Simulation summary

| formula | space group | case | method | remark | result |
|---|---|---|---|---|---|
| amorphous Fe67Mo10Al8B15 | - | - | r²SCAN | a learned potential made the glass | specific heat capacity in the harmonic approximation at 100 K 0.228 J g⁻¹ K⁻¹; specific heat capacity in the harmonic approximation at 150 K 0.320 J g⁻¹ K⁻¹; specific heat capacity in the harmonic approximation at 200 K 0.374 J g⁻¹ K⁻¹; specific heat capacity in the harmonic approximation at 250 K 0.407 J g⁻¹ K⁻¹; specific heat capacity in the harmonic approximation at 300 K 0.428 J g⁻¹ K⁻¹; specific heat capacity in the harmonic approximation at 400 K 0.452 J g⁻¹ K⁻¹ |
| Y2RePt3Si4 | P-4m2 | under biaxial strain of +4.5% in the (001) plane | HSE | - | V/N 17.8 Å3/atom |